Calculated properties

At the HSE06 level, tetragonal Cu<sub>10</sub>Zn<sub>8</sub>InSn (I4/mmm) shows a unit-cell volume of 557.6 Å³, a number of formula units Z of 2 and a volume per atom of 13.94 Å³.
At the r2SCAN level, PtGeS (Pca21) shows a unit cell volume of 205.4 Å³ and a number of formula units Z of 4.
At the r2SCAN+SOC level, orthorhombic TaNbC (Fmmm) shows a conventional cell volume (Z = 8) of 311.1 Å³ and a volume per atom of 12.96 Å³.
At the r2SCAN level, cubic RhSbSe (P2<sub>1</sub>3) shows a unit-cell volume (Z = 4) of 241.1 Å³.
According to SevenNet-0 (machine-learned potential), rhombohedral Lu<sub>4</sub>ScGaAl<sub>2</sub>O<sub>12</sub> (R3) has a conventional cell volume (hexagonal axes) of 701.6 Å³ and a number of atoms in the cell of 60.
At the PBEsol level, defect chalcopyrite HgAl<sub>2</sub>S<sub>4</sub> shows a cell volume V of 309.8 Å³ and a number of atoms in the cell of 14.
According to PBEsol, P3Se2S (P-3m1) has a unit-cell volume (6 atoms) of 104.5 Å³ and a volume per atom of 17.42 Å³.
According to PBE, MgZn3O4 (Pm-3m) has a unit-cell volume of 80.12 Å³ and a number of atoms in the cell of 8.
According to PBE, hexagonal TaNbN<sub>2</sub> (P-6m2) has a unit cell volume of 43.76 Å³, a number of formula units Z of 1 and a volume per atom of 10.94 Å³.
At the PBEsol level, HfNb3N4 (Pmm2) shows a unit cell volume (Z = 1) of 85.32 Å³ and a volume per atom of 10.67 Å³.
At the r2SCAN+rVV10 level, rhombohedral La<sub>8</sub>Ir<sub>3</sub>PTe<sub>3</sub> (R-3m) shows a volume of the conventional unit cell (hexagonal axes) of 1428 Å³, a number of formula units Z of 3 and a volume per atom of 31.73 Å³.
At the LDA level, spinel nickel cobalt sulfide shows a unit cell volume of 759.6 Å³ and a number of formula units Z of 8.
At the r2SCAN level, tetragonal Nb<sub>2</sub>VGa<sub>2</sub> (P4/mbm) shows a unit cell volume of 159.8 Å³, a number of atoms in the cell of 10 and a volume per atom of 15.98 Å³.
At the LDA level, rhombohedral Sc<sub>2</sub>SeS (R-3m) shows a unit cell volume (hexagonal axes, 12 atoms) of 213.6 Å³.
At the HSE06 level, YSc3In2N6 (P3m1) shows a unit cell volume (12 atoms) of 146.6 Å³ and a volume per atom of 12.22 Å³.
At the r2SCAN level, orthorhombic NiCoPdS<sub>4</sub> (Imma) shows a cell volume V of 439.0 Å³, a number of formula units Z of 4 and a volume per atom of 15.68 Å³.